1. orthorhombic zinc germanium nitride: DFT (r2SCAN) shear modulus 104 GPa, Young's modulus 262 GPa
2. monoclinic SrMoO<sub>4</sub> (strontium molybdate) in P2<sub>1</sub>/c: DFT (r2SCAN) energy above hull 53 meV/atom, cohesive energy 5.85 eV/atom, density 4.41 g/cm³; vs experiment: SrMoO4 (I41/a): density = 4.662 g/cm³ (298 K)
3. MoSi<sub>2</sub> deposited on diamond(111): DFT (r2SCAN) interface energy 3.71 J/m²
4. monoclinic Sn<sub>2</sub>Cd<sub>2</sub>Se<sub>3</sub>Te in C2/m: HSEsol computed band gap 0.00 eV
5. triclinic yttrium silver tungsten oxide YAgW<sub>2</sub>O<sub>8</sub> in P1: DFT (r2SCAN) mean electron mass 1.90 m_e
6. orthorhombic YMg<sub>2</sub>Zn intermetallic in Cmcm: DFT (r2SCAN) plasma frequency 3.72 eV, rms Fermi velocity 5.37 ×10⁵ m/s, resistivity times mean free path 19.8 ×10⁻¹⁶ Ω m², lowest plasma frequency 2.90 eV, highest plasma frequency 4.64 eV, resistivity times mean free path along best axis 12.8 ×10⁻¹⁶ Ω m²
7. monoclinic CaPtInGa intermetallic in C2/m: DFT (r2SCAN) (remark: metallic, and in good metals electrons carry most of the heat) bulk over shear modulus 2.14, longitudinal sound speed 3.76 km/s, transverse sound speed 2.02 km/s, mean sound speed 2.25 km/s, Debye temperature 243 K, minimum lattice thermal conductivity 0.57 W/(m K)
8. amorphous La<sub>2</sub>O<sub>3</sub>-doped Al<sub>2</sub>O<sub>3</sub> (11 mol% La<sub>2</sub>O<sub>3</sub>): r²SCAN+rVV10 (remark: a learned potential made the glass; this method failed its lab check; its conductivities tend to be low) Allen-Feldman thermal conductivity at 300 K 1.26 W/(m K), thermal diffusivity at 300 K 0.523 mm²/s
9. hexagonal tin carbide Sn<sub>4</sub>C in P6/m: DFT (r2SCAN) net moment 0.00 μB/atom
10. cubic MgTiIrAl intermetallic in F-43m, (100) surface, terminated by half a plane of TiAl, with MgIr beneath: DFT (r2SCAN) tensile surface stress averaged over directions 3.4 N/m
11. Mg6AgAu3 in P21/m: DFT (r2SCAN) resistivity times mean free path along worst axis 14.8 ×10⁻¹⁶ Ω m²
12. CaAl<sub>2</sub> deposited on 4H-SiC(0001): r²SCAN with HSE06 band edges (remark: this method failed its lab check) electron barrier 1.31 eV, hole barrier 1.83 eV